RPBE+D3 run on zincblende gallium antimonide finished: unit cell volume (Z = 4) = 236.4 Å³
PBE run on cubic Ga4As3P (P-43m, #215) finished: volume of the unit cell = 186.2 Å³, number of formula units Z = 1
PBEsol run on tetragonal CaMgY2 (P4/mmm, #123) finished: conventional cell volume = 124.0 Å³, number of formula units Z = 1, volume per atom = 30.99 Å³
HSE12s run on ZrZnInAl (Pmmm) finished: cell volume (4 atoms) = 74.01 Å³
r2SCAN run on 211 MAX phase Ti2CAl finished: volume of the conventional unit cell (8 atoms) = 110.8 Å³
r2SCAN run on tetragonal Sc4Mg3Au (P4/mmm, #123) finished: unit-cell volume (8 atoms) = 176.5 Å³
r2SCAN run on Heusler Ni2MnSn (Fm-3m) finished: cell volume (Z = 4) = 218.1 Å³
r2SCAN+D3(BJ) run on monoclinic HfZrTi2Te8 (C2/m, #12) finished: unit cell volume (24 atoms) = 692.5 Å³, volume per atom = 28.86 Å³